Pt₂YSi₂ (space group P4/nmm, No. 129) by DFT-r2SCAN => G-modulus 41 GPa, tensile modulus 113 GPa
AgY₄Se₂S (space group P2/m, No. 10) by DFT-r2SCAN => 4d orbital population per Ag atom (occupied states) 9.7, Ag 4d-band center vs. E_F (occupied states) -5.68 eV, 4d orbital population per Y atom (occupied states) 2.2, Y 4d-band center vs. E_F (occupied states) -2.96 eV, 4p orbital population per Se atom (occupied states) 4.6, Se 4p-band center vs. E_F (occupied states) -4.84 eV